compound & symmetry & system & theory & remark & solution energy E_sol (elemental solute reference) [eV] \\
\hline
Co4Pt5 & No. 139 & dilute limit of Sn doping & r2SCAN & it replaces Pt; with a chemical potential of -0.18 eV for the replaced atom & -0.43 \\
α-MoGe2 & - & dilute limit of Ru doping & r2SCAN & it replaces Mo; with a chemical potential of -0.43 eV for the replaced atom & -0.01 \\
TiW7 & P4/mmm & dilute Ga solute & r2SCAN & it replaces W; with a chemical potential of -0.03 eV for the replaced atom & 0.76 \\
NbS & P-6m2 & dilute Si solute & r2SCAN & it replaces S; with a chemical potential of -2.21 eV for the replaced atom & -1.52 \\
DyTiGe & No. 129 & dilute limit of As doping & r2SCAN & it replaces Ge; with a chemical potential of -2.39 eV for the replaced atom & -3.46 \\
fluorite-type NiSi2 & - & dilute limit of Fe doping & r2SCAN & it replaces Ni; with a chemical potential of -1.05 eV for the replaced atom & -1.49 \\
V8N & No. 136 & dilute limit of In doping & r2SCAN & it replaces V; with a chemical potential of -0.03 eV for the replaced atom & 0.68 \\
NbSiAs & P4/nmm & dilute P solute & r2SCAN & it replaces As; with a chemical potential of -0.63 eV for the replaced atom & -0.79 \\
Ti8ON7 & No. 225 & dilute limit of Si doping & r2SCAN & it replaces Ti; with a chemical potential of -1.0 eV for the replaced atom & 2.89 \\
C49-TiSi2 & - & dilute limit of Sb doping & r2SCAN & it replaces Si; with a chemical potential of -0.05 eV for the replaced atom & 1.58 \\
η2-CuAl & No. 12 & dilute limit of Si doping & r2SCAN & it replaces Al; with a chemical potential of -0.26 eV for the replaced atom & 0.45 \\
CrB-type TaB & - & dilute limit of Co doping & r2SCAN & it replaces B; with a chemical potential of -1.6 eV for the replaced atom & 0.94 \\
LuNi4B & No. 191 & dilute limit of Y doping & r2SCAN & it replaces Lu; with a chemical potential of -1.89 eV for the replaced atom & -1.86 \\
L10-ordered MnIr & - & dilute limit of Mg doping & r2SCAN & it replaces Mn; with a chemical potential of -0.91 eV for the replaced atom & -0.13 \\
A15 Mo3Al & Pm-3n & dilute Ru solute & r2SCAN & it replaces Mo; with a chemical potential of -0.2 eV for the replaced atom & -0.07 \\
SnGe3 & No. 115 & dilute limit of As doping & r2SCAN & it replaces Ge; with a chemical potential of 0.0 eV for the replaced atom & 0.28 \\
Mn3Al9Si & P63/mmc & dilute Rh solute & r2SCAN & it replaces Mn; with a chemical potential of -1.02 eV for the replaced atom & -2.39 \\
Ba2In & Pnma & dilute Sn solute & r2SCAN & it replaces In; with a chemical potential of -1.0 eV for the replaced atom & -1.95 \\
TiTaN2 & P4/mmm & dilute Si solute & r2SCAN & it replaces Ta; with a chemical potential of -1.56 eV for the replaced atom & 0.44 \\
MoN & No. 194 & dilute limit of Cr doping & r2SCAN & it replaces Mo; with a chemical potential of 0.0 eV for the replaced atom & -0.10 \\
Ti7TaC8 & No. 225 & dilute limit of Zr doping & r2SCAN & it replaces Ta; with a chemical potential of -1.95 eV for the replaced atom & -1.44 \\
W2C & Pbcn & dilute Te solute & r2SCAN & it replaces W; with a chemical potential of 0.0 eV for the replaced atom & 5.59 \\
CuAl2-type Cr2B & - & dilute limit of S doping & r2SCAN & it replaces B; with a chemical potential of -0.85 eV for the replaced atom & 0.48 \\
BaNi2Ge2 & No. 62 & dilute limit of Ga doping & r2SCAN & it replaces Ge; with a chemical potential of -0.98 eV for the replaced atom & -0.71 \\
Pu2C3-type Y2C3 & - & dilute O_{C} center & r2SCAN & with a chemical potential of -0.32 eV for the replaced atom & -3.11 \\